DFT results

beta-niobium subcarbide [P-31m] by MS-PBEl -> unit-cell volume (Z = 3) 125.6 Å³